DFT results

Ag2TeSe4 (Pbam); r²SCAN+rVV10; intensity reflection coefficient at 450 nm: 44 %; intensity reflection coefficient at 550 nm: 47 %; intensity reflection coefficient at 633 nm: 50 %; intensity reflection coefficient at 650 nm: 50 %
Sr2MgAg3Ga4 (P-4m2); DFT-r2SCAN; intensity reflection coefficient at 450 nm: 43 %; intensity reflection coefficient at 550 nm: 74 %; intensity reflection coefficient at 633 nm: 76 %; intensity reflection coefficient at 650 nm: 76 %
La3PSe2 (P-3m1); r²SCAN+rVV10; intensity reflection coefficient at 450 nm: 23 %; intensity reflection coefficient at 550 nm: 15 %; intensity reflection coefficient at 633 nm: 10 %; intensity reflection coefficient at 650 nm: 10 %
ScAg6Al6 (Immm); DFT-r2SCAN; intensity reflection coefficient at 450 nm: 62 %; intensity reflection coefficient at 550 nm: 62 %; intensity reflection coefficient at 633 nm: 64 %; intensity reflection coefficient at 650 nm: 64 %
Y5PTe5 (C2/m); r²SCAN+rVV10; intensity reflection coefficient at 450 nm: 30 %; intensity reflection coefficient at 550 nm: 24 %; intensity reflection coefficient at 633 nm: 22 %; intensity reflection coefficient at 650 nm: 21 %
La2ScIr4Ga3 (P-4m2); DFT-r2SCAN; intensity reflection coefficient at 450 nm: 51 %; intensity reflection coefficient at 550 nm: 50 %; intensity reflection coefficient at 633 nm: 49 %; intensity reflection coefficient at 650 nm: 50 %
CaRuCu (Imma); DFT-r2SCAN; intensity reflection coefficient at 450 nm: 59 %; intensity reflection coefficient at 550 nm: 59 %; intensity reflection coefficient at 633 nm: 60 %; intensity reflection coefficient at 650 nm: 61 %
SrScSi4 (Pbam); DFT-r2SCAN; intensity reflection coefficient at 450 nm: 49 %; intensity reflection coefficient at 550 nm: 51 %; intensity reflection coefficient at 633 nm: 55 %; intensity reflection coefficient at 650 nm: 57 %
La3Bi2Se (P-3m1); r²SCAN+rVV10; intensity reflection coefficient at 450 nm: 36 %; intensity reflection coefficient at 550 nm: 36 %; intensity reflection coefficient at 633 nm: 36 %; intensity reflection coefficient at 650 nm: 36 %
V3B4 (Immm); DFT-r2SCAN; intensity reflection coefficient at 450 nm: 49 %; intensity reflection coefficient at 550 nm: 54 %; intensity reflection coefficient at 633 nm: 55 %; intensity reflection coefficient at 650 nm: 54 %
Mg2AgZn3 (R-3m); DFT-r2SCAN; intensity reflection coefficient at 450 nm: 78 %; intensity reflection coefficient at 550 nm: 73 %; intensity reflection coefficient at 633 nm: 74 %; intensity reflection coefficient at 650 nm: 74 %
DyCuSi (P63/mmc); DFT-r2SCAN; intensity reflection coefficient at 450 nm: 30 %; intensity reflection coefficient at 550 nm: 49 %; intensity reflection coefficient at 633 nm: 62 %; intensity reflection coefficient at 650 nm: 62 %
SrMgPt2Al2 (P-3m1); DFT-r2SCAN; intensity reflection coefficient at 450 nm: 32 %; intensity reflection coefficient at 550 nm: 67 %; intensity reflection coefficient at 633 nm: 59 %; intensity reflection coefficient at 650 nm: 59 %
Sr2Ca2Zn (I4/mmm); DFT-r2SCAN; intensity reflection coefficient at 450 nm: 45 %; intensity reflection coefficient at 550 nm: 71 %; intensity reflection coefficient at 633 nm: 75 %; intensity reflection coefficient at 650 nm: 76 %
Ca2MgAl (P4/mmm); DFT-r2SCAN; intensity reflection coefficient at 450 nm: 62 %; intensity reflection coefficient at 550 nm: 60 %; intensity reflection coefficient at 633 nm: 51 %; intensity reflection coefficient at 650 nm: 51 %
Ti6Zn5Al (Cmmm); DFT-r2SCAN; intensity reflection coefficient at 450 nm: 54 %; intensity reflection coefficient at 550 nm: 54 %; intensity reflection coefficient at 633 nm: 57 %; intensity reflection coefficient at 650 nm: 58 %